Calculated properties

1. HfAl8 (I4/mmm): r2SCAN meta-GGA electron occupation of the 5d subshell per hafnium atom 3.5, occupied Hf 5d band center relative to the Fermi level -2.56 eV, electron occupation of the 3p subshell per aluminum atom 2.1, occupied Al 3p band center relative to the Fermi level -4.29 eV
2. CLa₄N (P2/m, no. 10): r²SCAN+rVV10 electron occupation of the 2p subshell per nitrogen atom 3.8, occupied N 2p band center relative to the Fermi level -3.32 eV
3. Ti₄Ta₂Nb₂Mo intermetallic (P-1, no. 2): r2SCAN meta-GGA electron occupation of the 3d subshell per titanium atom 2.8, occupied Ti 3d band center relative to the Fermi level -1.29 eV, electron occupation of the 5d subshell per tantalum atom 4.1, occupied Ta 5d band center relative to the Fermi level -1.76 eV, electron occupation of the 4d subshell per niobium atom 4.4, occupied Nb 4d band center relative to the Fermi level -1.61 eV
4. CeLaLi₂O₂Se₂ (P4mm, no. 99): r2SCAN meta-GGA electron occupation of the 4f subshell per cerium atom 1.2, VBM-referenced center of mass of the occupied Ce 4f partial DOS -0.50 eV, electron occupation of the 2p subshell per oxygen atom 4.7, VBM-referenced center of mass of the occupied O 2p partial DOS -4.68 eV, electron occupation of the 4p subshell per selenium atom 5.1, VBM-referenced center of mass of the occupied Se 4p partial DOS -3.47 eV
5. La₃Pt₄Al₂ intermetallic (C2/m, no. 12): r2SCAN meta-GGA electron occupation of the 5d subshell per lanthanum atom 2.1, occupied La 5d band center relative to the Fermi level -2.59 eV, electron occupation of the 4f subshell per lanthanum atom 0.2, occupied La 4f band center relative to the Fermi level -2.30 eV, electron occupation of the 5d subshell per platinum atom 9.0, occupied Pt 5d band center relative to the Fermi level -3.65 eV
6. Fe₃Sn intermetallic (I4/mmm, no. 139): r2SCAN meta-GGA electron occupation of the 3d subshell per iron atom 6.8, occupied Fe 3d band center relative to the Fermi level -2.78 eV, electron occupation of the 5s subshell per tin atom 1.4, occupied Sn 5s band center relative to the Fermi level -8.93 eV, electron occupation of the 5p subshell per tin atom 3.4, occupied Sn 5p band center relative to the Fermi level -4.29 eV
7. Y₂CuSn intermetallic (P2₁/m, no. 11): r2SCAN meta-GGA electron occupation of the 4d subshell per yttrium atom 2.0, occupied Y 4d band center relative to the Fermi level -1.79 eV, electron occupation of the 3d subshell per copper atom 9.7, occupied Cu 3d band center relative to the Fermi level -3.13 eV, electron occupation of the 5s subshell per tin atom 1.4, occupied Sn 5s band center relative to the Fermi level -7.69 eV
8. Pd₂₁Sn₂P₆ (palladium tin phosphide) (Fm-3m, no. 225): r2SCAN meta-GGA electron occupation of the 4d subshell per palladium atom 9.2, occupied Pd 4d band center relative to the Fermi level -3.33 eV, electron occupation of the 5s subshell per tin atom 1.6, occupied Sn 5s band center relative to the Fermi level -7.19 eV, electron occupation of the 5p subshell per tin atom 2.4, occupied Sn 5p band center relative to the Fermi level -3.84 eV
9. Zr3C (Immm): r2SCAN meta-GGA electron occupation of the 4d subshell per zirconium atom 2.9, occupied Zr 4d band center relative to the Fermi level -1.66 eV, electron occupation of the 2p subshell per carbon atom 3.3, occupied C 2p band center relative to the Fermi level -3.17 eV
10. FePd₆Zn₂ intermetallic (P4₂/mnm, no. 136): r2SCAN meta-GGA electron occupation of the 3d subshell per iron atom 6.4, occupied Fe 3d band center relative to the Fermi level -4.14 eV, electron occupation of the 4d subshell per palladium atom 9.4, occupied Pd 4d band center relative to the Fermi level -2.87 eV, electron occupation of the 3d subshell per zinc atom 10, occupied Zn 3d band center relative to the Fermi level -7.15 eV
11. GdO₂TeY (I4mm, no. 107): r2SCAN meta-GGA electron occupation of the 5d subshell per gadolinium atom 1.4, VBM-referenced center of mass of the occupied Gd 5d partial DOS -3.99 eV, electron occupation of the 4f subshell per gadolinium atom 7.1, VBM-referenced center of mass of the occupied Gd 4f partial DOS -4.52 eV, electron occupation of the 4d subshell per yttrium atom 1.4, VBM-referenced center of mass of the occupied Y 4d partial DOS -4.01 eV
12. Ti₅MnAl₂ intermetallic (I4/mmm, no. 139): r2SCAN meta-GGA electron occupation of the 3d subshell per titanium atom 3.0, occupied Ti 3d band center relative to the Fermi level -1.56 eV, electron occupation of the 3d subshell per manganese atom 5.8, occupied Mn 3d band center relative to the Fermi level -1.87 eV, electron occupation of the 3p subshell per aluminum atom 2.6, occupied Al 3p band center relative to the Fermi level -2.74 eV
13. Sc₃ZrTi intermetallic (Amm2, no. 38): r2SCAN meta-GGA electron occupation of the 3d subshell per scandium atom 1.9, occupied Sc 3d band center relative to the Fermi level -1.01 eV, electron occupation of the 4d subshell per zirconium atom 3.2, occupied Zr 4d band center relative to the Fermi level -1.24 eV, electron occupation of the 3d subshell per titanium atom 2.9, occupied Ti 3d band center relative to the Fermi level -0.94 eV
14. LiCeCuP₂ (lithium cerium copper phosphide) (P3m1, no. 156): r2SCAN meta-GGA electron occupation of the 5d subshell per cerium atom 2.4, electron occupation of the 4f subshell per cerium atom 1.0, VBM-referenced center of mass of the occupied Ce 4f partial DOS -0.69 eV, electron occupation of the 3d subshell per copper atom 9.7, VBM-referenced center of mass of the occupied Cu 3d partial DOS -2.44 eV, electron occupation of the 3p subshell per phosphorus atom 4.0
15. ScNiPtGa (P-6m2): r2SCAN meta-GGA electron occupation of the 4s subshell per gallium atom 1.3, occupied Ga 4s band center relative to the Fermi level -7.06 eV, electron occupation of the 4p subshell per gallium atom 2.5, occupied Ga 4p band center relative to the Fermi level -3.49 eV
16. Ba₄Pt₃O₉ (barium platinum oxide) (P1, no. 1): r2SCAN meta-GGA electron occupation of the 5p subshell per barium atom 5.9, VBM-referenced center of mass of the occupied Ba 5p partial DOS -11.92 eV, electron occupation of the 5d subshell per platinum atom 7.9, VBM-referenced center of mass of the occupied Pt 5d partial DOS -3.43 eV, electron occupation of the 2p subshell per oxygen atom 5.0, VBM-referenced center of mass of the occupied O 2p partial DOS -3.42 eV